Calculated properties

Formula & Space group & Method & Remark & Result \\
\hline
Te2SO7 & #31 & r²SCAN+D4 & - & unit cell volume (20 atoms) 287.8 Å³ \\
ScAu5 & P4/mmm & HSE06 hybrid DFT & - & unit cell volume 108.5 Å³; number of formula units Z 1 \\
BaRu2As2 & #129 & r2SCAN meta-GGA & - & unit cell volume 200.1 Å³; number of formula units Z 2; volume per atom 20.01 Å³ \\
AgAsSe2 & #123 & DFT-LDA & - & unit cell volume 79.41 Å³; number of atoms in the cell 4 \\
Na2CuSiS2Se2 & #42 & DFT (PBEsol) & - & unit-cell volume (32 atoms) 740.9 Å³ \\
CaNdTe2 & P4/nmm & r²SCAN+rVV10 & - & volume of the unit cell (8 atoms) 253.1 Å³ \\
IrSi2 & I4/mcm & r2SCAN meta-GGA & - & volume of the unit cell (12 atoms) 171.5 Å³ \\
YNiSi2 & Cmcm & DFT (PBEsol) & - & unit cell volume (16 atoms) 253.4 Å³ \\
LaBiF8 & #66 & r2SCAN meta-GGA & - & unit-cell volume 739.2 Å³; number of atoms in the cell 40; volume per atom 18.48 Å³ \\
FeRh2Cd & Fm-3m & r2SCAN meta-GGA & - & cell volume V (16 atoms) 236.3 Å³ \\
NiAs-type ZrTe & #194 & DFT-LDA & - & volume of the unit cell (Z = 2) 91.27 Å³ \\
MnFePt & P3m1 & DFT (PBEsol) & not the ground state & unit-cell volume (Z = 1) 40.22 Å³; volume per atom 13.41 Å³ \\
Zr3ZnIn2 & #123 & r2SCAN meta-GGA & - & cell volume 124.3 Å³; number of atoms in the cell 6 \\
KZrAsO5 & #15 & vdW-DF3-opt1 & - & volume of the unit cell 461.7 Å³; number of formula units Z 4 \\
BaPbSn2S6 & #123 & DFT (PBEsol) & - & unit cell volume 246.9 Å³; number of atoms in the cell 10; volume per atom 24.69 Å³ \\
InAl2GaP2Sb2 & #6 & HISS & - & unit-cell volume 203.5 Å³; number of formula units Z 1 \\
Na2Ga2GeS6 & #43 & rev-vdW-DF2 & - & conventional cell volume 2078 Å³; number of atoms in the cell 88; volume per atom 23.61 Å³ \\
MoNi3Zn2 & P4/mmm & r2SCAN meta-GGA & - & unit-cell volume 71.98 Å³; number of atoms in the cell 6 \\
SrV3O8 & #12 & PET-OMat-S (machine-learned potential) & - & unit-cell volume (24 atoms) 359.2 Å³ \\
Ta2NbCN2 & #38 & DFT-LDA & - & unit cell volume 135.2 Å³; number of formula units Z 2 \\
Ca7Al & #123 & r2SCAN meta-GGA & - & unit-cell volume 306.7 Å³; number of formula units Z 1; volume per atom 38.34 Å³ \\
YBiAl2O6 & #155 & DFT-LDA & - & volume of the conventional unit cell (hexagonal axes, 30 atoms) 304.5 Å³; volume per atom 10.15 Å³ \\
Ga2TeSe & #156 & rev-vdW-DF2 & - & unit cell volume 221.9 Å³; number of formula units Z 2; volume per atom 27.73 Å³ \\
Al3PAs2 & I-4m2 & PET-OMAD-S (machine-learned potential) & - & unit cell volume 264.4 Å³; number of atoms in the cell 12 \\
Mg3Ag & #225 & r2SCAN meta-GGA & - & unit cell volume 313.3 Å³; number of formula units Z 4 \\
MnFe3O5 & #63 & r²SCAN+U+rVV10 & - & cell volume 365.0 Å³; number of atoms in the cell 36; volume per atom 10.14 Å³ \\
ordered PbSn0.5Ge0.5 & #115 & LAK & - & unit-cell volume (4 atoms) 153.8 Å³; volume per atom 38.45 Å³ \\
BaMn2PAs & I4mm & HSE06 hybrid DFT & doubtful: it relaxed to a cell whose proportions differ from the given one's by over 8% & unit-cell volume 241.7 Å³; number of formula units Z 2 \\
Li4Tl2ICl5 & #121 & HISS & - & conventional cell volume 601.7 Å³; number of atoms in the cell 24 \\
CoSi & Pnma & SOGGA & - & unit cell volume 89.10 Å³; number of formula units Z 4 \\
Fe2B & I4/mcm & DFT (PBEsol) & - & volume of the unit cell (Z = 4) 103.4 Å³; volume per atom 8.620 Å³ \\
VRu3 & #25 & OFR2 & - & volume of the conventional unit cell 53.34 Å³; number of atoms in the cell 4; volume per atom 13.34 Å³ \\